Computed values

PdSe (space group P42/mmc) by r2SCAN => compression modulus 90 GPa
lanthanum nickel indium oxide La2NiInO6 (space group P2_1/c) by r2SCAN => ΔEf -2.60 eV per atom
palladium tin antimonide Pd12Sn3Sb (space group P4/mmm) by r2SCAN => electron occupation of the 5s subshell per antimony atom 1.6, EF-referenced center of mass of the occupied Sb 5s partial DOS -10.15 eV, electron occupation of the 5p subshell per antimony atom 3.0, EF-referenced center of mass of the occupied Sb 5p partial DOS -5.15 eV
Zn2SnO4(100) [spinel (110)] on a ScNiBi(110) substrate by r²SCAN+rVV10 => work per unit area to separate the interface into two free surfaces 2.17 J/m², shortest nearest-neighbor distance across the interface 1.91 angstrom, interface dipole Δ 1.40 eV
ordered GaSe0.5S0.5 (space group P6_3mc) by r²SCAN+D3(BJ) => mean atomic volume 23.0 Å3/atom
rubidium yttrium thallium selenide RbY2TlSe4 (space group P-6m2), ε_biax = +2% in the (11-20) plane, all other strains zero by PBEsol => theoretical bandgap energy 1.61 eV
YbNiGa (space group Pnma) by r2SCAN => Ni–Ga nearest-neighbor distance 2.49 angstrom, Yb–Ni nearest-neighbor distance 2.84 angstrom
calcium silver zinc fluoride Ca2AgZnF8 (space group P-1) by r2SCAN => elastic stiffness constant C44 32.0 GPa, elastic stiffness constant C55 47.7 GPa, elastic stiffness constant C66 31.0 GPa, elastic stiffness constant C14 -1.3 GPa, elastic stiffness constant C15 -3.0 GPa, elastic stiffness constant C16 -5.9 GPa